Computed values

Compound  Space group  Case  Method  Remark  E_f [eV per atom]  expt.
tetragonal Ba4Pd2Au  I-42d  -  r²SCAN  -  -0.6  -
hexagonal SrCuSi  P-6m2  -  r²SCAN  -  -0.4  -
monoclinic Ca2LaYSe4  P2/m  -  r2SCAN+rVV10  -  -2.2  -
Cs4Hg3ZnIn2Al2Te12  C2  -  r²SCAN  -  -0.7  -
orthorhombic CaCuAl2  Cmcm  -  r²SCAN  -  -0.4  -
monoclinic RhAu2Bi8  C2/m  -  r2SCAN+rVV10  -  0.0  -
IrAgCuGa  F-43m  -  optB88-vdW  -  0.0  -
luberoite (Pt5Se4)  -  -  vdW-DF2  -  -0.3  formation enthalpy -241.67 kJ/mol
orthorhombic Tl2YBiS4  Imma  -  HSE06  doubtful: it includes the strain energy of another functional's geometry  -0.9  -
La2Zn4Ga3Ge  P-4m2  -  r²SCAN  -  -0.6  -
SrSbO2Cl  Cmcm  -  r²SCAN  -  -2.3  -
monoclinic HfPtSe3Te  Cm  nanosheet, 1L  r²SCAN  doubtful: it includes the strain energy of another functional's geometry  -0.8  -
trigonal Pd2TeSe6  P-31m  -  PBEsol  -  -0.2  -
cubic Mn3GaN  Pm-3m  -  r²SCAN  -  -0.4  -
monoclinic TiNb2N3  Cm  -  BEEF-vdW  -  -1.2  -
tetragonal GeSiS4  I-4  -  HSE06  -  -0.5  -
triclinic Mg5Rh4Ga2  P-1  -  r²SCAN  -  -0.5  -
TiV3F4  Pm-3m  no spin  r²SCAN  -  -0.7  -
InBAl2N4  P3m1  -  RPA@r2SCAN  doubtful: it includes the strain energy of another functional's geometry  -0.7  -
dolomite CaMg(CO3)2  R-3  -  LAK  -  -2.4  formation enthalpy -2326.3 kJ/mol (298.15 K)
tetragonal Fe5OsAl2  P42/mcm  -  r²SCAN  -  -0.2  -
Ba3Nb2O5S2  I4/mmm  -  r²SCAN  -  -2.8  -
tetragonal GeSiO4  I-4  -  MACE-MPA-0 (machine-learned potential)  -  -2.4  -
BaAg2TiS4  I222  -  r2SCAN+rVV10  -  -1.3  -
α-InCl  P213  -  MS2  -  -0.8  formation enthalpy -186 kJ/mol (298 K)
orthorhombic RbAuTe  Pmma  -  r2SCAN+rVV10  -  -0.7  -
tetragonal Ta4W2Mo3  I4/mmm  -  r²SCAN  -  -0.2  -
trigonal CsCoSbCl6  P312  -  r2SCAN+U+rVV10  -  -1.3  -
Sr6AuSn2  P21/c  -  r²SCAN  -  -0.6  -
Pb2Cu2Cl7  C2/m  -  r2SCAN+rVV10  -  -1.1  -
orthorhombic Cr3RhIr2  Imma  -  r²SCAN  -  -0.2  -
tetragonal La5Zn2Bi  I4/mcm  -  r²SCAN  -  -0.5  -